First-principles data

MgZr6Sb2 (space group P-62m); r2SCAN; E_above_hull 94 meV per atom; crystal binding energy relative to isolated atoms 4.97 eV/atom; density of states at the Fermi level 0.63 per eV per atom; bare Sommerfeld coefficient 13.23 mJ/(mol K²); theoretical density 6.62 g cm⁻³; formation energy with SOC -0.418 eV/atom
BaNi2Sn intermetallic (space group Pmmn, orthorhombic); r2SCAN; E_above_hull 113 meV per atom; crystal binding energy relative to isolated atoms 3.96 eV/atom; density of states at the Fermi level 0.69 per eV per atom; bare Sommerfeld coefficient 6.48 mJ/(mol K²); theoretical density 6.67 g cm⁻³; formation energy with SOC -0.312 eV/atom
Ti8Mo2Rh intermetallic (space group C2/m, monoclinic); r2SCAN; E_above_hull 31 meV per atom; crystal binding energy relative to isolated atoms 5.12 eV/atom; density of states at the Fermi level 0.98 per eV per atom; bare Sommerfeld coefficient 25.4 mJ/(mol K²); theoretical density 6.33 g cm⁻³
MnCu14Al intermetallic (space group Amm2, orthorhombic); r2SCAN; E_above_hull 35 meV per atom; crystal binding energy relative to isolated atoms 3.86 eV/atom; density of states at the Fermi level 0.37 per eV per atom; bare Sommerfeld coefficient 14.1 mJ/(mol K²); theoretical density 8.52 g cm⁻³
NbPd2Pt5 intermetallic (space group I4/mmm, tetragonal); r2SCAN; E_above_hull 1 meV per atom; crystal binding energy relative to isolated atoms 5.80 eV/atom; density of states at the Fermi level 0.98 per eV per atom; bare Sommerfeld coefficient 18.40 mJ/(mol K²); theoretical density 17.25 g cm⁻³; formation energy with SOC -0.409 eV/atom
La12Fe6Bi intermetallic (space group Im-3, cubic); r2SCAN; E_above_hull 166 meV per atom; crystal binding energy relative to isolated atoms 4.06 eV/atom; density of states at the Fermi level 0.82 per eV per atom; bare Sommerfeld coefficient 36.9 mJ/(mol K²); theoretical density 6.59 g cm⁻³; formation energy with SOC 0.024 eV/atom
Sc2ZrGa9 (space group P4/mmm); r2SCAN; E_above_hull 9 meV per atom; crystal binding energy relative to isolated atoms 3.78 eV/atom; density of states at the Fermi level 0.37 per eV per atom; bare Sommerfeld coefficient 10.3 mJ/(mol K²); theoretical density 6.61 g cm⁻³
Cs2CrCl4 (space group I4/mmm); r2SCAN+rVV10; E_above_hull 9 meV per atom; crystal binding energy relative to isolated atoms 3.53 eV/atom; density of states at the Fermi level 0.12 per eV per atom; bare Sommerfeld coefficient 1.89 mJ/(mol K²); theoretical density 3.59 g cm⁻³
ScZrSn2 intermetallic (space group P2/c, monoclinic); r2SCAN; E_above_hull 55 meV per atom; crystal binding energy relative to isolated atoms 4.65 eV/atom; density of states at the Fermi level 0.30 per eV per atom; bare Sommerfeld coefficient 2.84 mJ/(mol K²); theoretical density 6.63 g cm⁻³; formation energy with SOC -0.593 eV/atom
NiPdPt2 intermetallic (space group P4/mmm, tetragonal); r2SCAN; E_above_hull 0.0 meV per atom; crystal binding energy relative to isolated atoms 5.15 eV/atom; density of states at the Fermi level 0.70 per eV per atom; bare Sommerfeld coefficient 6.60 mJ/(mol K²); theoretical density 16.32 g cm⁻³; formation energy with SOC -0.111 eV/atom
LaRuAl4Ge2 (lanthanum ruthenium aluminum germanide) (space group P4/mmm, tetragonal); r2SCAN; E_above_hull 32 meV per atom; crystal binding energy relative to isolated atoms 4.64 eV/atom; density of states at the Fermi level 0.28 per eV per atom; bare Sommerfeld coefficient 5.20 mJ/(mol K²); theoretical density 5.44 g cm⁻³
MoMnCo2 intermetallic (space group Fm-3m, cubic); r2SCAN; E_above_hull 47 meV per atom; crystal binding energy relative to isolated atoms 4.64 eV/atom; density of states at the Fermi level 0.30 per eV per atom; bare Sommerfeld coefficient 2.84 mJ/(mol K²); theoretical density 8.81 g cm⁻³
La6Sn2BiTe3 (lanthanum tin bismuth telluride) (space group C2/m, monoclinic); r2SCAN+rVV10; E_above_hull 7 meV per atom; crystal binding energy relative to isolated atoms 5.03 eV/atom; density of states at the Fermi level 0.25 per eV per atom; bare Sommerfeld coefficient 7.0 mJ/(mol K²); theoretical density 6.56 g cm⁻³; formation energy with SOC -1.492 eV/atom
SrPb2PtO6 (strontium lead platinum oxide) (space group P21/c, monoclinic); r2SCAN; E_above_hull 72 meV per atom; crystal binding energy relative to isolated atoms 4.38 eV/atom; density of states at the Fermi level 0.20 per eV per atom; bare Sommerfeld coefficient 4.8 mJ/(mol K²); theoretical density 9.05 g cm⁻³; formation energy with SOC -1.327 eV/atom
Hf2ZrRu5B2 (space group P4/mbm); r2SCAN; E_above_hull 24 meV per atom; crystal binding energy relative to isolated atoms 6.92 eV/atom; density of states at the Fermi level 0.58 per eV per atom; bare Sommerfeld coefficient 13.6 mJ/(mol K²); theoretical density 11.6 g cm⁻³; formation energy with SOC -0.698 eV/atom
cubic perovskite SrFeO3 (space group Pm-3m, cubic); r2SCAN+U; E_above_hull 0.0 meV per atom; density of states at the Fermi level 0.11 per eV per atom; bare Sommerfeld coefficient 1.25 mJ/(mol K²); theoretical density 5.57 g cm⁻³ [measured: density 5.488 g/cm³ (perovskite, from unit-cell volume)]